DFT results

At the DFT-r2SCAN level, NaTaS2 (P63/mmc) (anion: S) shows an energy of hydrolysis to H2S of -0.84 eV per H₂O.